DFT results

According to r²SCAN, Ca<sub>2</sub>Pt<sub>3</sub>Al [R-3m] has a width of the energy range where the principal components of Re ε differ in sign of 0.00 eV and an average interband contribution to Im(ε) in the 800–2500 nm range of 44.

According to r2SCAN+rVV10, Ag<sub>2</sub>MgInSe<sub>4</sub> [I-4] has a (V<sub>xx</sub> − V<sub>yy</sub>)/V<sub>zz</sub> at the Se site of 0.75.

According to PBEsol+U, Mg<sub>2</sub>ZrO<sub>4</sub> [C2/m] (remark: without LO-TO splitting) has a highest-frequency Γ mode without LO–TO splitting of 705 1/cm.

According to r2SCAN+U, Fe<sub>2</sub>(O<sub>2</sub>)F<sub>5</sub> [Imma] has an effective DOS N<sub>v</sub> (T = 300 K) of 2.2e+20 cm⁻³, a separation of the two highest valence bands in the VBM spin channel of 0.00 eV and an absolute VBM↑–VBM↓ separation of 1.11 eV.